Cs2TeBr3Cl3 (Cm) | DFT-r2SCAN | formation energy from the elements -1.4 eV per atom